Task: estimate the r²SCAN result for CaNi2Sn3 (C2/m).
Answer: distance between the nearest nickel and tin atoms 2.49 angstrom, distance between the nearest calcium and nickel atoms 3.16 angstrom and distance between the nearest calcium and tin atoms 3.20 angstrom

Q: What does r2SCAN with HSE06 band edges give for a F-for-O substitution (F_O) in alpha-cristobalite germanium(IV) oxide (P41212)?
A: The ZPL position for hole capture by a center of charge -1 is 3.46 eV, the E_rel (h⁺ capture at q = -1) is 1.89 eV, the average phonon energy ⟨ħω⟩ for hole trapping at a defect of charge -1 is 36 meV, the lower bound on the Huang–Rhys factor S for hole capture in charge state -1 is 53.1, the classical barrier for nonradiative hole capture in charge state -1 is 0.32 eV and the peak emission energy Eem for hole capture at charge -1 (if radiative) is 1.56 eV.

Q: What does r²SCAN give for Fe5Ir (P4/mmm)?
A: The real part of the dielectric constant at a wavelength of 633 nm is 0.95 and the imaginary part of the relative permittivity at 633 nm is 20.

Task: estimate the r²SCAN result for R-Nb2O5 (C2/m) (+3.6% shear strain between [010] and [001]).
Answer: strain energy 3.018 meV atom⁻¹ and shear stress τ 1.913 GPa